Calculated properties

Q: What does DFT-r2SCAN give for Mg2SbN [#194] (remark: without LO-TO splitting)?
A: The highest-frequency Γ mode without LO–TO splitting is 506 cm^-1.

Q: What does DFT-HSE06 give for Co5Al4Pb [P4/mmm] (remark: without LO-TO splitting)?
A: The highest-frequency Γ mode without LO–TO splitting is 440 cm^-1.

Q: What does r2SCAN+U give for α-MnSO4 (remark: without LO-TO splitting)?
A: The highest-frequency Γ mode without LO–TO splitting is 1239 cm^-1.

Q: What does DFT-r2SCAN give for Mg2BaS3 [#71] (remark: without LO-TO splitting)?
A: The highest-frequency Γ mode without LO–TO splitting is 342 cm^-1.

Task: estimate the MACE-MPA-0 (machine-learned potential) result for In2Ag2Sb [#164] (remark: without LO-TO splitting).
Answer: highest-frequency Γ mode without LO–TO splitting 113 cm^-1

Task: estimate the rVV10 result for HgPbS2 [#38] (remark: without LO-TO splitting).
Answer: highest-frequency Γ mode without LO–TO splitting 234 cm^-1

Task: estimate the EAM (force field) result for Co4MoTi3 [#166] (remark: without LO-TO splitting).
Answer: highest-frequency Γ mode without LO–TO splitting 279 cm^-1

Q: What does DFT-r2SCAN give for AlBN2 [#31] (under 16 GPa) (remark: without LO-TO splitting)?
A: The highest-frequency Γ mode without LO–TO splitting is 1050 cm^-1.

Task: estimate the r2SCAN+U+rVV10 result for MnCsI3 [#194] (remark: without LO-TO splitting).
Answer: highest-frequency Γ mode without LO–TO splitting 183 cm^-1

Task: estimate the DFT-r2SCAN result for K2ZrN6H12 [#167] (remark: without LO-TO splitting).
Answer: highest-frequency Γ mode without LO–TO splitting 3519 cm^-1

Q: What does r2SCAN+U give for VSc3O6 [#148] (remark: without LO-TO splitting)?
A: The highest-frequency Γ mode without LO–TO splitting is 697 cm^-1.

Task: estimate the EAM (force field) result for Al5Ag3 [#35] (remark: without LO-TO splitting).
Answer: highest-frequency Γ mode without LO–TO splitting 282 cm^-1

Q: What does PET-OMat-S (machine-learned potential) give for Hf2TiAl [Fm-3m] (remark: without LO-TO splitting)?
A: The highest-frequency Γ mode without LO–TO splitting is 262 cm^-1.

Task: estimate the DFT-PBEsol result for Rh5Ta3 [#65] (remark: without LO-TO splitting).
Answer: highest-frequency Γ mode without LO–TO splitting 214 cm^-1

Task: estimate the EAM (force field) result for CuAg7 [#65] (remark: without LO-TO splitting).
Answer: highest-frequency Γ mode without LO–TO splitting 177 cm^-1

Task: estimate the PET-OMAD-S (machine-learned potential) result for InAl2P3 [Immm] (on the lattice of GaAl2P3) (remark: without LO-TO splitting).
Answer: highest-frequency Γ mode without LO–TO splitting 384 cm^-1